Simulation summary

* Mg2Pd8In (space group C2/m): r2SCAN states at the Fermi level 0.32 per eV per atom
* Ag2 Br7 Cs2 Rb1 (space group I4/mmm): r²SCAN+rVV10 states at the Fermi level 0.18 per eV per atom
* Eu2 K1 Mo1 O6 (space group C2/m): r2SCAN states at the Fermi level 0.92 per eV per atom
* Mn2 Si1 (space group P6_3/mmc): r2SCAN states at the Fermi level 0.34 per eV per atom
* Nb7 O9 Sr1 (space group P4/mmm): r2SCAN states at the Fermi level 0.23 per eV per atom
* Ba1 In4 La1 (space group F-43m): r2SCAN states at the Fermi level 0.48 per eV per atom
* Ge3 Ni2 Y2 (space group Cmcm): r2SCAN states at the Fermi level 0.46 per eV per atom
* B2 C2 Er1 (space group P4/mbm): r2SCAN states at the Fermi level 0.17 per eV per atom
* Ag1 Er1 Sn1 (space group P-62m): r2SCAN states at the Fermi level 0.13 per eV per atom
* Ge3 La2 Ni1 (space group Fmmm): r2SCAN states at the Fermi level 0.52 per eV per atom
* Al3 Ni2 U1 (space group P6/mmm): r2SCAN states at the Fermi level 0.46 per eV per atom
* Mg1 Y3 (space group Immm): r2SCAN states at the Fermi level 1.01 per eV per atom
* Ga1 Ni2 Zn1 (space group P4/mmm): r2SCAN states at the Fermi level 0.50 per eV per atom
* La2 Pd3 Rh1 Sn2 (space group P3m1): r2SCAN states at the Fermi level 0.62 per eV per atom
* Pt3Ag2 (space group I4/mmm): r2SCAN states at the Fermi level 0.97 per eV per atom
* Au6GaSn (space group R-3): r2SCAN states at the Fermi level 0.22 per eV per atom